First-principles data

According to DFT-PBEsol, HgZn<sub>2</sub>SeTe<sub>2</sub> (I-4m2) has a unit cell volume (Z = 2) of 336.6 Å³.
At the LAK level, PbSrK<sub>2</sub>Ge<sub>2</sub>O<sub>7</sub> (P3) shows a unit cell volume of 238.0 Å³ and a number of atoms in the cell of 13.